Calculated properties

When CaZrNbIr2 (I-4m2, #119) is calculated with r2SCAN, the shortest Ir–Ir bond length is 2.56 Å, the distance between the nearest niobium and iridium atoms is 2.63 Å, the distance between the nearest zirconium and iridium atoms is 2.63 Å and the distance between the nearest calcium and iridium atoms is 3.43 Å.
We ran r²SCAN with HSE06 band edges on S replacing F in Na5Pr4Si4O16F (I-4, #82) (in the growth that favours it most) (remark: further charges may be stable) and found that its charge-state +3 formation energy (EF at the VB maximum) is -2.86 eV, its charge-state +2 formation energy (EF at the VB maximum) is -1.09 eV, its charge-state 0 formation energy (EF at the VB maximum) is 2.52 eV and its charge-state -1 formation energy (EF at the VB maximum) is 4.72 eV.